1. CaEu2Ag3Pb3 (P-6m2): r2SCAN Ca 3d projected DOS at the Fermi level (states/eV per Ca atom) 0.15, Eu 5d projected DOS at the Fermi level (states/eV per Eu atom) 0.27, Eu 4f projected DOS at the Fermi level (states/eV per Eu atom) 1.30, Ag 4d projected DOS at the Fermi level (states/eV per Ag atom) 0.040, Pb 6s projected DOS at the Fermi level (states/eV per Pb atom) 0.012, Pb 6p projected DOS at the Fermi level (states/eV per Pb atom) 0.36
2. rock-salt YN (Fm-3m): r2SCAN (remark: without LO-TO splitting) highest-frequency Γ mode without LO–TO splitting 197 cm-1
3. MnZn2TeO6 (C2/c): r2SCAN+U average on-site force constant of Zn 174 N/m, average on-site force constant of Mn 149 N/m, average on-site force constant of Te 714 N/m, average on-site force constant of O 227 N/m
4. CuAu-ordered AlInAs2 (P-4m2), magnesium-for-indium substitution (MgIn), at the chemical potential limit most favorable to the defect: r2SCAN+rVV10 with HSE06 band edges defect formation energy E^f for a mid-gap Fermi level 0.26 eV
5. VS2O8 (C2/m), at T = 300 K: r2SCAN+U+rVV10 median heat-carrier speed in the least thermally conductive direction 1.4 km/s
6. PbUO8Se2 (Pmc21): r2SCAN with HSE06 band edges (remark: only lower bounds) p-type Fermi-level pinning energy relative to the valence band maximum 1.20 eV
7. AuPbBi (F-43m): PBEsol (remark: doubtful: the k-mesh, or the interpolation on it, may be too coarse) mean magnitude of the group velocity on the Fermi surface 8.168 10⁵ m/s
8. HfGe8Si3Se24(100) slab (P1), slab: large: r2SCAN r2SCAN Ead(CO) -0.88 eV
9. potassium tin sulfide (K2SnS2) (P21/c): r2SCAN+rVV10 average volume per atom 31 Å^3/atom
10. lithium silver calcium fluoride (Li4Ag3CaF12) (Im-3): HSE06 max abs(m) in Ag atomic spheres 0.61 Bohr magnetons
11. chalcopyrite SnMgSb2, temperature: 600, bands: hse06, carriers: holes, doping: 19: AMSET without the carriers' screening of phonons (r2SCAN's bands fitted to HSE06's, with spin-orbit coupling) hole mobility at 600 K (AMSET) 116 cm² V⁻¹ s⁻¹, hole drift mobility along the second-best axis at T = 600 K from AMSET 110 cm² V⁻¹ s⁻¹, POP share of the total hole scattering rate at 600 K (pure crystal) 86 %, hole POP scattering rate at 600 K (undoped crystal) 30.3 per ps, AMSET carrier mobility at a p-type doping level of 10¹⁹ cm⁻³ and T = 600 K 79 cm² V⁻¹ s⁻¹, AMSET electrical conductivity at 600 K for a hole concentration of 10¹⁹ cm⁻³ 127 S/cm
12. Sn2InCuCo2Ta2Hf (Imm2): HSE06 B (HSE06) 155 GPa, shear modulus calculated with the HSE06 hybrid functional 87 GPa, Young's modulus E from the HSE06 hybrid functional 219 GPa
13. Li3MnC3O9 (Ama2): r2SCAN+U (remark: the magnetic order is undecided) site magnetic moment (max.) 3.40 Bohr magnetons, net magnetization 0.28 T, energetic preference for ferromagnetism over the lowest-lying alternative ordering 0.0 meV per magnetic atom
14. Ga4Te3 (Pnnm): r2SCAN+rVV10 elastic stiffness constant C11 87.5 GPa, elastic stiffness constant C12 9.1 GPa, elastic stiffness constant C13 15.3 GPa, elastic stiffness constant C22 42.4 GPa, elastic stiffness constant C23 35.8 GPa, elastic stiffness constant C33 84.7 GPa
15. scandium vanadium oxide (ScVO4) (Cmcm), missing scandium atom (Va_Sc): r2SCAN with HSE06 band edges (remark: further charges may be stable) zero-phonon transition energy for electron capture by the q = -2 defect 2.97 eV, E_rel (e⁻ capture at q = -2) 1.08 eV, average phonon energy for electron capture in charge state -2 92 meV, lower bound to the Huang-Rhys S factor for electron capture at a centre in charge state -2 11.8, classical barrier for nonradiative electron capture in the -2 charge state 0.82 eV, peak photon energy emitted if electron capture by the -2 charge state is radiative 1.89 eV
16. tetragonal CuBSe2(110) covered by hexagonal CdS(11-20): r2SCAN+rVV10 work of separation 0.273 J/m2, shortest nearest-neighbour distance across the interface 1.89 Å, interface dipole (ID) 0.0904 eV
17. intermetallic LaFe2Al9 (P6/mmm): r2SCAN Bader partial charge averaged over La sites 1.46 e, Bader partial charge averaged over Fe sites -5.17 e, Bader partial charge averaged over Al sites 0.99 e
18. BaN6 (P21/m): r2SCAN energy above the convex hull 65 meV atom⁻¹, cohesive energy Ec 4.63 eV atom⁻¹, crystallographic density Dx 3.23 g/cm^3; vs experimental value: density = 3.22 g/cm³
19. ScLiP2O7 (P21): r2SCAN energy above the convex hull 0.0 meV atom⁻¹, cohesive energy Ec 5.78 eV atom⁻¹, crystallographic density Dx 2.72 g/cm^3
20. indium aluminum antimonide (InAl4Sb5) (I-4m2): PBEsol (remark: doubtful) ε(0) 14
21. intermetallic ZrIrPtCu (Pmmm): r2SCAN real part of the relative permittivity at 633 nm 17, Im(ε) at 633 nm 41
22. rutile TiO2, titanium self-interstitial (Ti_i): HSE06 (remark: further charges may be stable) ZPL energy for hole capture by the +3 charge state 2.95 eV, relaxation energy for hole capture in charge state +3 0.76 eV, avg. phonon energy (h⁺ capture at q = +3) 79 meV, lower bound on the Huang–Rhys factor S for hole capture in charge state +3 9.6, classical NMP hole-capture barrier (initial charge state +3) 1.59 eV, vertical emission energy for radiative hole capture by the +3 state 2.19 eV
23. Ba2Ni4CuSi4 (C2/m): r2SCAN modulus of rigidity (G) 34.4 GPa, Young's modulus 89.4 GPa, negative ratio of transverse to axial strain 0.30, crystallographic density Dx 5.60 g/cm^3, bulk modulus 73.7 GPa, universal anisotropy 1.8
24. NaLi2CoCO7P (P21): r2SCAN+U DOS effective mass md* of the conduction band 30 m_0, effective density of states in the conduction band at room temperature 4e+21 cm^-3, ΔE to next CB (same spin) 0.00 eV, hole mass 37 m_0, density-of-states mass md* for holes 15 m_0, NV (300 K) 1.5e+21 cm^-3